Crystal	Space group	measured	Method	Result
Pt$_{9}$Si$_{2}$Sb	No. 123	-	DFT (r2SCAN)	energy above the convex hull 262 meV/atom; cohesive energy (E$_{coh}$) 5.48 eV per atom; DOS(E$_{F}$) 0.49 per eV per atom; band value of the electronic specific heat coefficient 13.9 mJ/(mol K²); ρ 17.48 g cm⁻³; E$_{form}$ (SOC) -0.202 eV per atom
Mg$_{3}$Au$_{4}$In$_{7}$	No. 12	-	DFT (r2SCAN)	energy above the convex hull 127 meV/atom; cohesive energy (E$_{coh}$) 2.78 eV per atom; DOS(E$_{F}$) 0.34 per eV per atom; band value of the electronic specific heat coefficient 11.1 mJ/(mol K²); ρ 8.88 g cm⁻³; E$_{form}$ (SOC) -0.248 eV per atom
TiV$_{5}$Ru$_{6}$	No. 71	-	DFT (r2SCAN)	energy above the convex hull 25 meV/atom; cohesive energy (E$_{coh}$) 5.87 eV per atom; DOS(E$_{F}$) 0.86 per eV per atom; band value of the electronic specific heat coefficient 24.2 mJ/(mol K²); ρ 9.26 g cm⁻³
Ba$_{6}$Au$_{3}$P	No. 14	-	DFT (r2SCAN)	energy above the convex hull 61 meV/atom; cohesive energy (E$_{coh}$) 3.33 eV per atom; DOS(E$_{F}$) 0.64 per eV per atom; band value of the electronic specific heat coefficient 15.0 mJ/(mol K²); ρ 5.77 g cm⁻³; E$_{form}$ (SOC) -0.737 eV per atom
ZrMnP	Pnma	-	DFT (r2SCAN)	heat capacity at constant pressure (T = 300 K) 68.7 J/(mol K); specific heat capacity at 300 K 0.387 J/(g K); electronic heat capacity 0.6 J/(mol K)
RhGeTe$_{3}$	No. 148	-	r2SCAN+rVV10	phonon entropy S$_{ph}$(50 K) 26.5 J/(mol K); phonon entropy S$_{ph}$(100 K) 73.5 J/(mol K); phonon entropy S$_{ph}$(200 K) 144.0 J/(mol K); phonon entropy S$_{ph}$(298 K) 190.5 J/(mol K); phonon entropy S$_{ph}$(600 K) 275.5 J/(mol K); phonon entropy S$_{ph}$(1000 K) 338.5 J/(mol K)
Co$_{2}$AuCu$_{2}$In	No. 156	-	PBEsol+DMFT	Sommerfeld coefficient γ 49.992 mJ/(mol K²)
Gd2Co7-type Y$_{2}$Ni$_{7}$	-	-	r2SCAN, quasi-harmonic to first order, at constant pressure, with the electrons' part, if any	C$_{p}$(300 K) from r2SCAN 218.7 J/(mol K)
MgPNS$_{2}$	No. 110	-	PET-MAD, harmonic, on a structure that the potential relaxed and DFT didn't	first phononic band gap edge ratio from a machine-learned interatomic potential (upper/lower, 1 when there is no gap) 1.04; E$_{ZP}$ (ML potential) 68.3 meV/atom; vibrational contribution to the entropy at T = 298 K (ML potential) 104.0 J/(mol K)
YNiBN	No. 129	-	DFT (r2SCAN)	energy above the convex hull 0.0 meV/atom; cohesive energy (E$_{coh}$) 6.15 eV per atom; DOS(E$_{F}$) 0.33 per eV per atom; band value of the electronic specific heat coefficient 3.12 mJ/(mol K²); ρ 6.31 g cm⁻³
NbV$_{4}$Sn	No. 216	-	DFT (r2SCAN)	energy above the convex hull 103 meV/atom; cohesive energy (E$_{coh}$) 4.75 eV per atom; DOS(E$_{F}$) 1.43 per eV per atom; band value of the electronic specific heat coefficient 20.16 mJ/(mol K²); ρ 7.53 g cm⁻³; E$_{form}$ (SOC) -0.021 eV per atom
chromic arsenate (CrAsO4)	No. 74	CrAsO4 (phase not stated): heat capacity 119.1 J/(mol K) (298.15 K)	r2SCAN+U	constant-volume heat capacity (Cv, 50 K) 10.8 J/(mol K); constant-volume heat capacity (Cv, 100 K) 36.6 J/(mol K); constant-volume heat capacity (Cv, 200 K) 78.6 J/(mol K); constant-volume heat capacity (Cv, 298 K) 103.8 J/(mol K); constant-volume heat capacity (Cv, 600 K) 133.8 J/(mol K); constant-volume heat capacity (Cv, 1000 K) 143.4 J/(mol K)